DFT results

crystal	symmetry	functional	remark	result
monoclinic K2Se2O7	C2/c, #15	DFT-r2SCAN	-	elastic stiffness C46 -2.1 GPa
triclinic C14H23NOSi	P-1, #2	r2SCAN+rVV10	-	elastic stiffness C24 -1.5 GPa; elastic stiffness C25 -0.3 GPa; elastic stiffness C26 -1.2 GPa; elastic stiffness C34 -0.5 GPa; elastic stiffness C35 3.1 GPa; elastic stiffness C36 2.0 GPa
rhombohedral Zn2Au4CuMg	R-3m, #166	DFT-r2SCAN	-	elastic stiffness C11 190 GPa; elastic stiffness C12 108 GPa; elastic stiffness C13 85.7 GPa; elastic stiffness C33 204 GPa; elastic stiffness C44 20.1 GPa; elastic stiffness C14 -22.5 GPa
Ti4C2BiAs	P-6m2	DFT-r2SCAN	-	elastic stiffness C11 264 GPa; elastic stiffness C12 110 GPa; elastic stiffness C13 78.9 GPa; elastic stiffness C33 247 GPa; elastic stiffness C44 83.6 GPa
Mn3PS8	R-3m	r2SCAN+rVV10	-	elastic stiffness C11 176 GPa; elastic stiffness C12 28.5 GPa; elastic stiffness C13 10.8 GPa; elastic stiffness C33 35.1 GPa; elastic stiffness C44 7.8 GPa; elastic stiffness C14 1.6 GPa
tetragonal AgY5Te4	I4/m, #87	r2SCAN+rVV10	-	elastic stiffness C11 131 GPa; elastic stiffness C12 38.3 GPa; elastic stiffness C13 18.3 GPa; elastic stiffness C33 164 GPa; elastic stiffness C44 20.9 GPa; elastic stiffness C66 35.2 GPa
orthorhombic AlHf3C	Cmcm, #63	DFT-r2SCAN	-	elastic stiffness C44 109 GPa; elastic stiffness C55 115 GPa; elastic stiffness C66 132 GPa
hexagonal Al2Ag3Sc	P63/mmc, #194	DFT-r2SCAN	-	elastic stiffness C11 174 GPa; elastic stiffness C12 80.9 GPa; elastic stiffness C13 59.9 GPa; elastic stiffness C33 139 GPa; elastic stiffness C44 29.2 GPa
tetragonal Mn12Er	I-4m2, #119	DFT-r2SCAN	-	elastic stiffness C11 177 GPa; elastic stiffness C12 -1.3 GPa; elastic stiffness C13 30.7 GPa; elastic stiffness C33 135 GPa; elastic stiffness C44 66.9 GPa; elastic stiffness C66 43.0 GPa
Sn2IF3	Cmcm	DFT-r2SCAN	-	elastic stiffness C11 68.9 GPa; elastic stiffness C12 11.0 GPa; elastic stiffness C13 11.4 GPa; elastic stiffness C22 18.8 GPa; elastic stiffness C23 14.0 GPa; elastic stiffness C33 32.9 GPa
triclinic ZnV4P6O24	P-1, #2	r2SCAN+U	-	elastic stiffness C11 300 GPa; elastic stiffness C12 50.7 GPa; elastic stiffness C13 77.8 GPa; elastic stiffness C22 133 GPa; elastic stiffness C23 64.1 GPa; elastic stiffness C33 205 GPa
rhombohedral Mo2PbTl2O8	R-3m, #166	DFT-r2SCAN	elastically unstable	elastic stiffness C11 52.7 GPa; elastic stiffness C12 32.9 GPa; elastic stiffness C13 32.5 GPa; elastic stiffness C33 82.8 GPa; elastic stiffness C44 0.0 GPa; elastic stiffness C14 5.0 GPa
triclinic C11H20N2O3	P1, #1	r2SCAN+rVV10	-	elastic stiffness C45 0.6 GPa; elastic stiffness C46 0.5 GPa; elastic stiffness C56 -1.3 GPa
monoclinic SnLa2Te	C2/c, #15	r2SCAN+rVV10	-	elastic stiffness C46 0.6 GPa
orthorhombic IrSrAs2	Cmcm, #63	DFT-r2SCAN	-	elastic stiffness C44 22.4 GPa; elastic stiffness C55 34.7 GPa; elastic stiffness C66 40.7 GPa
monoclinic TiBaF5	C2/c, #15	r2SCAN+U	-	elastic stiffness C11 98.4 GPa; elastic stiffness C12 21.9 GPa; elastic stiffness C13 41.8 GPa; elastic stiffness C22 83.1 GPa; elastic stiffness C23 40.8 GPa; elastic stiffness C33 82.0 GPa
monoclinic HfLa2CaO6	P21/c, #14	DFT-r2SCAN	-	elastic stiffness C44 77.6 GPa; elastic stiffness C55 67.9 GPa; elastic stiffness C66 68.7 GPa; elastic stiffness C15 -1.3 GPa; elastic stiffness C25 -11.2 GPa; elastic stiffness C35 12.1 GPa
PdPt3S4	P42/m	DFT-r2SCAN	-	elastic stiffness C16 -20.2 GPa
monoclinic Mg3Sr2Si4	C2/m, #12	DFT-r2SCAN	-	elastic stiffness C11 105 GPa; elastic stiffness C12 28.7 GPa; elastic stiffness C13 31.2 GPa; elastic stiffness C22 109 GPa; elastic stiffness C23 24.8 GPa; elastic stiffness C33 119 GPa
ludwigite Ni5SnO10B2	-	r2SCAN+U	-	elastic stiffness C44 50.8 GPa; elastic stiffness C55 115 GPa; elastic stiffness C66 67.0 GPa
cubic ordered Hg0.125Cd0.875Te	F-43m, #216	r2SCAN+rVV10	-	elastic stiffness C11 53.2 GPa; elastic stiffness C12 37.5 GPa; elastic stiffness C44 19.4 GPa
triclinic Al11W4	P-1, #2	DFT-r2SCAN	-	elastic stiffness C44 58.8 GPa; elastic stiffness C55 98.0 GPa; elastic stiffness C66 77.1 GPa; elastic stiffness C14 -7.9 GPa; elastic stiffness C15 -13.5 GPa; elastic stiffness C16 -17.6 GPa
orthorhombic Y2SrTe4	Cmcm, #63	r2SCAN+rVV10	-	elastic stiffness C11 85.4 GPa; elastic stiffness C12 31.6 GPa; elastic stiffness C13 26.3 GPa; elastic stiffness C22 66.4 GPa; elastic stiffness C23 34.2 GPa; elastic stiffness C33 71.5 GPa
orthorhombic PtGd	Pnma, #62	DFT-r2SCAN	-	elastic stiffness C44 44.7 GPa; elastic stiffness C55 29.9 GPa; elastic stiffness C66 41.7 GPa
monoclinic HfYLa2N4	P2/m, #10	DFT-r2SCAN	-	elastic stiffness C11 303 GPa; elastic stiffness C12 87.7 GPa; elastic stiffness C13 105 GPa; elastic stiffness C22 294 GPa; elastic stiffness C23 109 GPa; elastic stiffness C33 343 GPa
tetragonal Sc2Ba3O6	I4/mmm, #139	DFT-r2SCAN	-	elastic stiffness C11 158 GPa; elastic stiffness C12 96.9 GPa; elastic stiffness C13 61.4 GPa; elastic stiffness C33 165 GPa; elastic stiffness C44 43.2 GPa; elastic stiffness C66 82.5 GPa
triclinic RhCoF6	P-1, #2	r2SCAN+U	-	elastic stiffness C44 51.1 GPa; elastic stiffness C55 48.1 GPa; elastic stiffness C66 36.0 GPa; elastic stiffness C14 -23.2 GPa; elastic stiffness C15 -3.9 GPa; elastic stiffness C16 0.7 GPa
C8H2Cu2O6	R-3	r2SCAN+rVV10	-	elastic stiffness C11 31.0 GPa; elastic stiffness C12 24.0 GPa; elastic stiffness C13 13.4 GPa; elastic stiffness C33 26.8 GPa; elastic stiffness C44 18.3 GPa; elastic stiffness C14 3.9 GPa
orthorhombic SnZnCu2Se2S2	Fmm2, #42	DFT-r2SCAN	-	elastic stiffness C11 113 GPa; elastic stiffness C12 33.8 GPa; elastic stiffness C13 57.9 GPa; elastic stiffness C22 126 GPa; elastic stiffness C23 57.4 GPa; elastic stiffness C33 95.2 GPa
monoclinic RhInLa2O6	P21/c, #14	DFT-r2SCAN	-	elastic stiffness C46 0.3 GPa
tetragonal GaIrRhHf	I-4m2, #119	DFT-r2SCAN	-	elastic stiffness C11 300 GPa; elastic stiffness C12 186 GPa; elastic stiffness C13 172 GPa; elastic stiffness C33 329 GPa; elastic stiffness C44 102 GPa; elastic stiffness C66 148 GPa
trigonal ordered Sr0.5Ca0.5RuO4	P-3m1, #164	DFT-r2SCAN	-	elastic stiffness C11 77.8 GPa; elastic stiffness C12 54.1 GPa; elastic stiffness C13 39.2 GPa; elastic stiffness C33 78.3 GPa; elastic stiffness C44 10.9 GPa; elastic stiffness C14 6.0 GPa